Calculated properties

We ran RPBE on the (10-14) surface of La2SbTe [R-3m] and found that its RPBE ΔE_ads(*N) is 0.22 eV.

We ran RPBE on the (100) surface of Zr₃UC₄ [I4/mmm] and found that its RPBE ΔE_ads(*N) is -0.48 eV.